Calculated properties

Compound	Space group	Case	Method	Remark	Result
AuCuTe (gold copper telluride)	No. 63	-	MACE-MPA-0 (machine-learned potential)	-	lowest optical-branch frequency at the BZ center (negative for an imaginary mode) 20.20 cm-1
La2AgIn3	P3m1	at 1.5 GPa	HSE06 hybrid DFT	-	lowest optical-branch frequency at the BZ center (negative for an imaginary mode) 77.91 cm-1
indium monoselenide (InSe)	No. 12	-	rVV10	doubtful: it relaxed to a cell whose proportions differ from the given one's by over 8%	lowest optical-branch frequency at the BZ center (negative for an imaginary mode) 50.36 cm-1
AgLaOSe	No. 129	-2% uniaxial deformation along [001]	r2SCAN+D3(BJ)-ATM	-	lowest optical-branch frequency at the BZ center (negative for an imaginary mode) 47.75 cm-1; direction-averaged optical dielectric constant 6.798; polarization-averaged long-wavelength refractive index 2.607
As4BeGeSiZn	No. 82	-	SevenNet-0 (machine-learned potential)	-	lowest optical-branch frequency at the BZ center (negative for an imaginary mode) 73.37 cm-1
CrAg8	I4/mmm	-	MACE-MPA-0 (machine-learned potential)	-	lowest optical-branch frequency at the BZ center (negative for an imaginary mode) 84.58 cm-1
InSb2Te	No. 2	-1.5% (010) biaxial strain	GGA-PBEsol	-	lowest optical-branch frequency at the BZ center (negative for an imaginary mode) 35.73 cm-1
intermetallic VPt	No. 11	in the VNi lattice	r2SCAN meta-GGA	-	lowest optical-branch frequency at the BZ center (negative for an imaginary mode) 121.0 cm-1
N2SeZr2	No. 194	+0.5% (0001) biaxial strain	r2SCAN meta-GGA	-	lowest optical-branch frequency at the BZ center (negative for an imaginary mode) 71.41 cm-1
gadolinium vanadate (GdVO4)	No. 13	in the GdTaO4 lattice	r2SCAN meta-GGA	-	lowest optical-branch frequency at the BZ center (negative for an imaginary mode) -97.88 cm-1
ordered Ga0.5Al0.5P0.25As0.75	No. 42	-0.75% (001) biaxial strain	GGA-PBEsol	-	lowest optical-branch frequency at the BZ center (negative for an imaginary mode) 85.06 cm-1
inverse perovskite Ca3OSn	-	-	r2SCAN meta-GGA	-	lowest optical-branch frequency at the BZ center (negative for an imaginary mode) 120.3 cm-1
intermetallic Ti2NbPt3	No. 74	-	PET-OMat-S (machine-learned potential)	-	lowest optical-branch frequency at the BZ center (negative for an imaginary mode) 73.34 cm-1
Pb5SnTe6 (lead tin telluride)	No. 12	-	GGA-PBEsol	-	lowest optical-branch frequency at the BZ center (negative for an imaginary mode) 34.75 cm-1; lattice thermal conductivity (κ_xx + κ_yy + κ_zz)/3 at 300 K 1.778 W m⁻¹ K⁻¹; average κ_L at 300 K (isotopically pure) 1.782 W m⁻¹ K⁻¹
IrNiSi4 (iridium nickel silicide)	No. 166	-	GGA-PBEsol	-	lowest optical-branch frequency at the BZ center (negative for an imaginary mode) 80.94 cm-1
intermetallic Sc2RuAg2	No. 139	-	HSE06 hybrid DFT	-	lowest optical-branch frequency at the BZ center (negative for an imaginary mode) 108.6 cm-1